First-principles data

Task: estimate the DFT-r2SCAN result for CsCdPO4 (space group P21).
Answer: volume of the unit cell (Z = 4) 494.5 Å³

Task: estimate the DFT-r2SCAN result for LiFeGa2 (space group Fm-3m).
Answer: conventional cell volume 214.1 Å³ and number of formula units Z 4

Q: What does MACE-MPA-0 (machine-learned potential) give for LaAuO2 (space group R-3m)?
A: The cell volume (hexagonal axes, Z = 3) is 235.3 Å³.

Q: What does rigid-ion Morse (force field) give for ZrGeO4 (space group I-4m2) (remark: doubtful: it relaxed to a cell whose proportions differ from the given one's by over 8%)?
A: The unit cell volume is 147.9 Å³, the number of atoms in the cell is 12 and the volume per atom is 12.32 Å³.

Task: estimate the r²SCAN+rVV10 result for RbMn₂TcN₄ (space group I4̄2m).
Answer: cell volume (16 atoms) 222.2 Å³

Q: What does DFT-HSE06 give for ZrNi₂Sb (space group P6₃/mmc)?
A: The unit cell volume is 125.2 Å³ and the number of atoms in the cell is 8.

Q: What does DFT-r2SCAN give for ordered NbMo₀.₅W₀.₅ (space group Imm2)?
A: The unit cell volume (8 atoms) is 133.5 Å³.

Q: What does DFT-r2SCAN give for CoMnN₂ (space group Pna2₁)?
A: The unit cell volume is 166.7 Å³ and the number of atoms in the cell is 16.